Calculated properties

Calculations on EuZnGe in P63/mmc with r2SCAN+rVV10, by a search for non-collinear orders yield a net moment μ_net with unconstrained spin directions of 7.02 μB per formula unit.